formula	space group	method	result
WNb	Pm-3m	r2SCAN	unit cell volume (Z = 1) 33.69 Å³; volume per atom 16.85 Å³
HfNbSe$_4$	P-3m1	r²SCAN+rVV10	unit cell volume 283.7 Å³; number of formula units Z 2
CuH	P63mc	OFR2	unit cell volume (Z = 2) 31.04 Å³
zinc-blende CdS	F-43m	PBEsol	unit cell volume 198.5 Å³; number of atoms in the cell 8